First-principles data

Calculations on SrIrO$_{3}$ in P$\bar{1}$, #2 with r²SCAN yield an energy of formation of -1.81 eV/atom.

With r²SCAN, we obtain for LaPtCuGa$_{2}$ in P4/nmm, #129 a colour CIELAB (L*) of 81, a colour CIELAB (a*) of 3, a colour CIELAB (b*) of 9 and a colour CIELAB (C*) of 10.

Calculations on V2O3(OH)2 in C2/m with r2SCAN+U+rVV10 yield a rms displacement at 298 K (V, a) of 0.100 Å, a rms displacement at 298 K (V, b) of 0.074 Å, a rms displacement at 298 K (V, c) of 0.092 Å, a rms displacement at 298 K (O, a) of 0.099 Å, a rms displacement at 298 K (O, b) of 0.084 Å and a rms displacement at 298 K (O, c) of 0.096 Å.

With r²SCAN, we obtain for Co$_{2}$AlGe$_{2}$ in P$\bar{3}$m1, #164 an interband ε2 (0.5 eV) of 31, an interband ε2 (0.75 eV) of 18, an interband ε2 (1 eV) of 12, an interband ε2 (1.25 eV) of 20, an interband ε2 (1.5 eV) of 20 and an interband ε2 (2 eV) of 17.

Calculations on La2Pt3ZnGa4 in P-4m2 with r²SCAN (remark: metallic, and in good metals electrons carry most of the heat) yield a bulk over shear modulus of 4.81, a longitudinal sound speed of 3.82 km/s, a transverse sound speed of 1.54 km/s, a mean sound speed of 1.74 km/s, a Debye temperature of 192 K and a minimum lattice thermal conductivity of 0.53 W/(m K).

With GGA-PBEsol, we obtain for MgAl$_{2}$Se$_{4}$ in I$\bar{4}$, #82 a long-wavelength refractive index (mean over directions) of 2.388 and a birefringence (extraordinary less ordinary index) of 0.037.

Calculations on Sc$_{5}$Pt$_{9}$Si$_{7}$ in P$\bar{6}$, #174 with r²SCAN yield a states at Fermi level with spin-orbit coupling of 0.17 per eV per atom and a cohesive energy with spin-orbit coupling of 5.88 eV/atom.

Calculations on Cu$_{2}$GaBSe$_{4}$ in I$\bar{4}$, #82 (evaluated at temperature T = 300 K) with r²SCAN yield a lattice thermal conductivity (a) of 5.2 W/(m K), a lattice thermal conductivity (b) of 5.2 W/(m K) and a lattice thermal conductivity (c) of 5.7 W/(m K).